## C₁₉H₁₄F₆N₂ (P1̄)
HSE06+D3 results
maximum distance from C to its first-shell neighbors: 1.510 angstrom